DFT results

Q: What does r²SCAN give for the (001) surface of tetragonal YPt2Si2 [P4/nmm] (top layer Y, then Pt and, on the other side, top layer Si, then 2 Pt)?
A: The average surface energy of the two slab faces is 1.75 J m-2 and the isotropic part of the mean tensile surface stress is 0.0 N/m.

Q: What does r²SCAN+rVV10 give for the (110) surface of AgInTeS [I212121] (ending in S over AgIn and, on the other side, ending in Te over AgIn)?
A: The average surface energy of the two slab faces is 0.44 J m-2, the energy of filled surface states above the top of the valence band is 0.23 eV and the isotropic part of the mean tensile surface stress is 0.4 N/m.